Q: What does HSE06 hybrid DFT give for KAg2(SeO3)2 (P-1)?
A: The calculated minimum direct band gap is 0.90 eV.

Q: What does HSE06 hybrid DFT give for AgZn3GaSe5 (P1)?
A: The calculated minimum direct band gap is 2.01 eV and the calculated band-gap energy (incl. SOC) is 1.92 eV.

Task: estimate the HSE06 hybrid DFT result for ZnGa4ON4 (R3m).
Answer: calculated minimum direct band gap 2.58 eV and calculated band-gap energy (incl. SOC) 2.57 eV

Task: estimate the r2SCAN+rVV10 result for CsTlGa2I8 (P-3).
Answer: calculated minimum direct band gap 2.84 eV and calculated band-gap energy (incl. SOC) 2.54 eV

Q: What does HSE06 hybrid DFT give for Bi2Th2O6Se (Pnnm)?
A: The calculated minimum direct band gap is 1.85 eV, the ρ is 9.65 g cm⁻³ and the signed distance to the hull of all other phases (positive above) is 21 meV per atom.

Task: estimate the HSE06 hybrid DFT result for NaLi2NpO4 (Cm).
Answer: calculated minimum direct band gap 3.42 eV

Experiment gives CuAlGeSe4 (tetragonal) a band gap of 2.25 eV.
Q: What does HSE06 hybrid DFT give for CuAlGeSe4 (I-4)?
A: The calculated minimum direct band gap is 2.09 eV and the calculated band-gap energy (incl. SOC) is 1.95 eV.

Task: estimate the r2SCAN meta-GGA result for Na3Cr2PuS6 (C2/m).
Answer: calculated minimum direct band gap 0.45 eV and calculated band-gap energy (incl. SOC) 0.21 eV